First-principles data

Compound; Space group; System; Functional; Remark; Result
ZnCu2NiSc4; R-3m, rhombohedral; -; r2SCAN meta-GGA; -; calculated band gap 0.0 eV
BiCo4In4Sb3; P-43m, cubic; +2% strain applied along the [110] axis; r2SCAN+SOC; -; "electronic density of states near the Fermi level (within about 0.4 eV) 0.747 states/eV per atom; strain-induced change in total energy 2.272 meV atom⁻¹; uniaxial stress (+ tensile, − compressive) 1.854 GPa"
Na3AsS4 (sodium thioarsenate); I-43m, cubic; -; r2SCAN meta-GGA; -; heat of formation -0.9 eV/atom
Al3AuNi4; P4/mmm, tetragonal; -; r2SCAN meta-GGA; metallic, and in good metals electrons carry most of the heat; "carrier thermal conductivity at 300 K according to the Wiedemann–Franz law 93 W m⁻¹ K⁻¹; Pugh's ductility index (B/G) 2.86; longitudinal wave speed cL 5.52 km/s; transverse sound velocity 2.70 km/s; average elastic wave velocity vm 3.03 km/s; Debye characteristic temperature 391 K; lower limit of lattice thermal conductivity 1.1 W m⁻¹ K⁻¹"
Ag3Au5; Cmmm; (111) surface; r2SCAN meta-GGA; -; surface energy 1.0 J/m²
LiCsP2O6; Fdd2, orthorhombic; -; r2SCAN meta-GGA; -; "E_above_hull 0.0 meV atom⁻¹; cohesion energy 5.07 eV/atom; mass density 3.24 g/cc"
CoLaAsH; P4/nmm, tetragonal; -; r2SCAN meta-GGA; -; atomic volume 16 Å³ per atom
PdRuSc6; I4/mmm, tetragonal; -; r2SCAN meta-GGA; -; "Sc 3d projected DOS at the Fermi level (states/eV per Sc atom) 0.64; Ru 4d projected DOS at the Fermi level (states/eV per Ru atom) 0.34; Pd 4d projected DOS at the Fermi level (states/eV per Pd atom) 0.24"